Computed values

r²SCAN+rVV10 run on monoclinic MoF3 (C2/m, monoclinic) finished: volume of the conventional unit cell = 206.6 Å³, number of formula units Z = 4, volume per atom = 12.91 Å³
DFT-r2SCAN run on tetragonal KNa2VO4 (I-42m, tetragonal) finished: volume of the conventional unit cell = 238.7 Å³, number of atoms in the cell = 16